Simulation summary

Y2ZnB2 [Cmmm] by r²SCAN -> interband contribution to ε$_{2}$ at 0.5 eV 34, interband contribution to ε$_{2}$ at 0.75 eV 19, interband contribution to ε$_{2}$ at 1 eV 11, interband contribution to ε$_{2}$ at 1.25 eV 9.8, interband contribution to ε$_{2}$ at 1.5 eV 11, interband contribution to ε$_{2}$ at 2 eV 12
CaB$_{2}$S$_{4}$ [Pbcn, #60] by r²SCAN -> maximum phonon frequency 1003 1/cm, centroid of the phonon DOS 351 1/cm, Θ$_{D}$ from the first moment of the phonon DOS 673 K, largest gap in the phonon spectrum 283 1/cm, energy of zero-point lattice vibrations 65.3 meV atom⁻¹, specific heat capacity at constant volume c$_{V}$ (T = 298 K) 0.704 J g⁻¹ K⁻¹
Pd3Cu7 [C2/m] by PBEsol -> bulk modulus B 179 GPa
VLa$_{2}$BaO$_{5}$ [Immm, #71] by r2SCAN+U -> NN V–O separation 1.99 Å, NN La–O separation 2.41 Å, NN Ba–O separation 3.01 Å
SrSbAsO$_{6}$ [P312, #149], temp. 300 K by r²SCAN -> phonon thermal conductivity (κ$_{ph}$) 9.6 W m⁻¹ K⁻¹, monoisotopic lattice thermal conductivity 9.6 W m⁻¹ K⁻¹, κ$_{lat}$ (grain size 100 nm) 6.5 W m⁻¹ K⁻¹, lattice thermal diffusivity (D$_{lat}$) 4.3 mm²/s, volumetric specific heat at constant volume 2.22 MJ/(m³ K), heat-capacity-weighted anharmonic phonon linewidth as a percentage of frequency 0.98
ordered HfSe$_{1.5}$S$_{1.5}$ [Pm, #6] by r2SCAN and r2SCAN+rVV10 (remark: signs depend on the cell's orientation) -> lattice-mediated part of the Pockels coefficient r$_{11}$ 0.72 pm/V, lattice-mediated part of the Pockels coefficient r$_{51}$ 0.00 pm/V, lattice-mediated part of the Pockels coefficient r$_{13}$ -0.14 pm/V, lattice-mediated part of the Pockels coefficient r$_{62}$ 0.23 pm/V, lattice-mediated part of the Pockels coefficient r$_{33}$ 0.40 pm/V, lattice-mediated part of the Pockels coefficient r$_{31}$ 0.24 pm/V
TiMgN$_{2}$ [Pnma, #62] by r2SCAN + SOC (remark: The undoped crystal's own electrons and holes change the coefficient by 10 μV/K or more up to 10¹⁸ per cm³ at 900 K, and the second set's often at heavier doping and lower temperature too. Those values hang on the gap, and on giving electrons and holes the same relaxation time. r2SCAN usually makes a gap too narrow. HSE06 gives these bands a gap of 1.65 eV) -> σ$_{a}$/τ (undoped, 600 K) 0.00031 ×10¹⁸ per Ω m s, σ$_{a}$/τ (undoped, 900 K) 0.011 ×10¹⁸ per Ω m s, relaxation-time-normalized electrical conductivity of the undoped crystal parallel to the b axis at 600 K 0.0012 ×10¹⁸ per Ω m s, relaxation-time-normalized electrical conductivity of the undoped crystal parallel to the b axis at 900 K 0.044 ×10¹⁸ per Ω m s, conductivity-to-relaxation-time ratio (undoped, c direction, 600 K) 0.00029 ×10¹⁸ per Ω m s, conductivity-to-relaxation-time ratio (undoped, c direction, 900 K) 0.011 ×10¹⁸ per Ω m s
Pt$_{2}$RuTa [I4/mmm, #139] by r²SCAN -> 450 nm reflectance 56 %, 550 nm reflectance 56 %, 633 nm reflectance 58 %, 650 nm reflectance 59 %